Computed values

r2SCAN meta-GGA predicts that colusite Cu13Ge3WS16 has an electrons per atom (filled shells, Cu 3d) of 9.7, a band centre from the Fermi level (filled shells, Cu 3d) of -2.28 eV, an electrons per atom (filled shells, Ge 4s) of 1.3, a band centre from the Fermi level (filled shells, Ge 4s) of -10.60 eV, an electrons per atom (filled shells, Ge 4p) of 2.2 and an electrons per atom (filled shells, W 5d) of 5.0. r2SCAN meta-GGA predicts that In5Ir2Hf4 (space group P2/m, #10) has a states at the Fermi level per eV per atom of its element (Hf 5d) of 0.45, a states at the Fermi level per eV per atom of its element (Ir 5d) of 0.41, a states at the Fermi level per eV per atom of its element (In 5s) of 0.030 and a states at the Fermi level per eV per atom of its element (In 5p) of 0.17. DFT (PBEsol) predicts that CuCoO4 (space group I4_1md, #109) (at 4 GPa) has a net moment of 0.30 μB per atom. r²SCAN+rVV10 gives AuLa3N (space group P4/mbm, #127) an electrons per atom (filled shells, N 2p) of 3.9 and a band centre from the Fermi level (filled shells, N 2p) of -3.12 eV. r2SCAN meta-GGA predicts that Sr3Mg2Zn9 (space group Immm) has a volume of 20.9 Å³ per atom. Experiment gives CeBaO3 (Pnma) a density of 6.355 g/cm³ (perovskite type, X-ray cell volume). r2SCAN meta-GGA gives CeBaO3 (space group Pnma, #62) a density of 6.30 g/cm³, an energy above competing phases of -39 meV/atom and a cohesive energy of 6.33 eV/atom. PBEsol+D3 gives CdZn2Mg3Se3Te3 (space group Cm, #8) an energy of formation of -0.71 eV per atom. HSE06 hybrid DFT gives Re incorporated on the Si site (Re_Si) in amorphous O0.6667Si0.3333 (mean over sites) (remark: this method failed its lab check; a learned potential made the glass; HSE06 spreads holes too much in silica) a transition level above valence band (+2/+1) of 1.16 eV, a transition level below conduction band (+2/+1) of 6.33 eV, a transition level above valence band (+1/0) of 3.56 eV, a transition level below conduction band (+1/0) of 3.93 eV, a transition level above valence band (0/-1) of 5.52 eV and a transition level below conduction band (0/-1) of 1.97 eV.